Simulation summary

Q: What does r2SCAN+rVV10 give for Sr2Ga2O5 (Pbam)?
A: The volume of the unit cell is 226.6 Å³, the number of atoms in the cell is 18 and the volume per atom is 12.59 Å³.

Q: What does r2SCAN give for Zn6BeAl10GeO24 (C2)?
A: The volume of the unit cell is 787.9 Å³, the number of atoms in the cell is 84 and the volume per atom is 9.380 Å³.

Q: What does r2SCAN+U give for Ni3O4 (Cmmm)?
A: The volume of the unit cell is 138.7 Å³ and the number of formula units Z is 2.

Q: What does r2SCAN give for Y2Ga2S (C2/m)?
A: The volume of the unit cell (Z = 2) is 211.2 Å³.

Q: What does vdW-DF3-opt1 give for Na2Li2SeTe (P4mm)?
A: The volume of the unit cell (6 atoms) is 132.3 Å³ and the volume per atom is 22.05 Å³.

Q: What does r2SCAN give for Hf3Cu4Ge2 (P-62m)?
A: The volume of the unit cell is 138.1 Å³ and the number of formula units Z is 1.

Q: What does mBEEF give for PtAl4Ga (P4/mmm)?
A: The volume of the unit cell (6 atoms) is 105.3 Å³.

Task: estimate the r2SCAN+rVV10 result for In2GeS (I-42d).
Answer: volume of the unit cell (16 atoms) 438.4 Å³

Task: estimate the r2SCAN result for Zr2ZnB2 (P6_3/mmc).
Answer: volume of the unit cell 141.1 Å³ and number of atoms in the cell 10

Task: estimate the PBEsol result for In2Ga3TiSb6 (Pmm2).
Answer: volume of the unit cell (Z = 1) 371.0 Å³

Q: What does HISS give for Ti4AlAsN2 (P-6m2)?
A: The volume of the unit cell (Z = 1) is 101.2 Å³.

Q: What does r2SCAN give for Rb3TlTa2S2Br10 (Pmm2)?
A: The volume of the unit cell is 580.6 Å³ and the number of atoms in the cell is 18.

Task: estimate the r2SCAN-L result for MgCd5Se3Te3 (Pm).
Answer: volume of the unit cell (12 atoms) 381.1 Å³

Q: What does LDA give for TaS (P6_3/mmc)?
A: The volume of the unit cell is 58.63 Å³, the number of formula units Z is 2 and the volume per atom is 14.66 Å³.

Q: What does r2SCAN give for Ca3(CO2)(SO4)3 (C222)?
A: The volume of the unit cell is 541.4 Å³, the number of atoms in the cell is 42 and the volume per atom is 12.89 Å³.

Q: What does PBEsol give for CsK2TeH (P4/mmm)?
A: The volume of the unit cell (Z = 1) is 167.4 Å³.

Q: What does PET-OMAD-S (machine-learned potential) give for TaNbW2Se8 (Pm)?
A: The volume of the unit cell is 238.1 Å³ and the number of formula units Z is 1.

Task: estimate the vdW-DF2 result for orthorhombic Mo2C.
Answer: volume of the unit cell (12 atoms) 159.5 Å³ and volume per atom 13.29 Å³

Task: estimate the r2SCAN result for NaLaZr2O6 (P4/mmm).
Answer: volume of the unit cell 139.3 Å³ and number of atoms in the cell 10

Q: What does SevenNet-l3i5 (machine-learned potential) give for BaSr3Pb4Bi4S2 (Amm2)?
A: The volume of the unit cell is 1068 Å³, the number of atoms in the cell is 28 and the volume per atom is 38.16 Å³.

Q: What does HSE06 give for CsLiSO4 (F-43m)?
A: The volume of the unit cell is 476.3 Å³, the number of formula units Z is 4 and the volume per atom is 17.01 Å³.

Task: estimate the PBEsol result for AuAlS2 (I-42d).
Answer: volume of the unit cell 329.6 Å³, number of formula units Z 4 and volume per atom 20.60 Å³

Q: What does PBEsol give for La6CN2 (P-1)?
A: The volume of the unit cell (Z = 1) is 230.8 Å³.

Q: What does r2SCAN give for Mn2RhGe2 (P-6m2)?
A: The volume of the unit cell (Z = 1) is 81.35 Å³.

Task: estimate the MACE-MPA-0+D3(BJ) (machine-learned potential) result for Rb2Li2ZnCdSe4 (C222).
Answer: volume of the unit cell (20 atoms) 502.5 Å³

Q: What does r2SCAN give for Ca3B2P4 (C2/c)?
A: The volume of the unit cell (36 atoms) is 670.0 Å³ and the volume per atom is 18.61 Å³.

Task: estimate the r2SCAN result for Ba3Zn3Al (Cmcm).
Answer: volume of the unit cell 873.6 Å³ and number of formula units Z 4

Task: estimate the optB88-vdW result for Cu2In (Fd-3m).
Answer: volume of the unit cell 366.8 Å³, number of atoms in the cell 24 and volume per atom 15.28 Å³

Task: estimate the SevenNet-0 (machine-learned potential) result for CsSi (Cmcm).
Answer: volume of the unit cell (8 atoms) 301.3 Å³

Task: estimate the r2SCAN+D4 result for SiIF7 (P-1).
Answer: volume of the unit cell 296.6 Å³ and number of atoms in the cell 18

Task: estimate the PBEsol result for LaScTa2O8 (P2).
Answer: volume of the unit cell 151.7 Å³, number of atoms in the cell 12 and volume per atom 12.64 Å³

Task: estimate the PBE result for LiTaO3 (R-3c).
Answer: volume of the unit cell (hexagonal axes) 326.5 Å³ and number of atoms in the cell 30